First-principles data

DFT-r2SCAN gives EuYCuSeS2 [Cmcm] an EFG tensor eigenvalue Vzz for Cu of 1.96 ×10²¹ V/m², an asymmetry parameter η of the Cu EFG tensor of 0.62, a size of the Cu NMR quadrupolar coupling CQ of 10.4 MHz, a highest ν_NQR(Cu) of 5.53 MHz, an EFG tensor eigenvalue Vzz for Se of -7.54 ×10²¹ V/m² and an asymmetry parameter η of the Se EFG tensor of 0.45.

PBEsol+DMFT gives Mn4RuGe [Cmmm, No. 65] a maximum long-time d-shell magnetic moment in the paramagnetic phase of 1.625 μB, a largest unscreened (instantaneous) d-shell local moment of 2.537 μB and a m*/m_band of 2.782.

r2SCAN with HSE06 band edges gives Al on the Ge site (Al_Ge) in AgCuHgGeS4 [I-4, No. 82] (in the growth environment that most promotes this defect) an E_form at the VBM (q = +1) of 1.57 eV, an E_form at the VBM (q = 0) of 1.14 eV and an E_form at the VBM (q = -1) of 1.19 eV.

DFT-r2SCAN predicts that K2NaTcO4 [I-4, No. 82] has an average Bader volume per K atom of 19.4 Å3, an average Bader volume per Na atom of 9.0 Å3, an average Bader volume per Tc atom of 15.6 Å3 and an average Bader volume per O atom of 17.8 Å3.

r2SCAN+rVV10 gives CBi [C2/m] (remark: the magnetic order is undecided) a maximum on-site magnetic moment of 0.24 μB, a Js of 0.00 T, an unsigned degree of spin polarisation at EF of 0.00 % and a ferromagnetic stabilization energy relative to the lowest competing magnetic order of 0.0 meV per magnetic atom.

HSE06 + SOC gives free holes in tetragonal CsPb2Cl5 [I4/mcm, No. 140] a Seebeck coefficient at 300 K and a carrier concentration of 1e+18 cm⁻³ of 747 μV K⁻¹, a Seebeck coefficient at 300 K and a carrier concentration of 1e+19 cm⁻³ of 548 μV K⁻¹, a Seebeck coefficient at 300 K and a carrier concentration of 1e+20 cm⁻³ of 351 μV K⁻¹ and a Seebeck coefficient at 300 K and a carrier concentration of 1e+21 cm⁻³ of 159 μV K⁻¹.

r2SCANh predicts that molybdenum diiodide [Cmce, No. 64] has a calculated E_gap of 2.55 eV.

DFT-PBEsol gives HfTa2WSi2 [Fmm2, No. 42] a DOS within ~0.4 eV of EF of 0.608 states/eV per atom.